Task: estimate the r²SCAN result for a dilute Cu solute in Zr4TiN (space group C2/m).
Answer: ΔH_sol(Cu) 1.43 eV, enthalpy of solution of Cu at saturation 2.02 eV, volume change per Cu solute atom -8.8 Å3 and enthalpy of solution at saturation relative to that from the pure element 0.59 eV

Task: estimate the r²SCAN result for a dilute Cu solute in AlB2-type TaB2 (space group P6/mmm).
Answer: ΔH_sol(Cu) 0.50 eV, enthalpy of solution of Cu at saturation 0.50 eV, volume change per Cu solute atom 7.6 Å3 and enthalpy of solution at saturation relative to that from the pure element 0.00 eV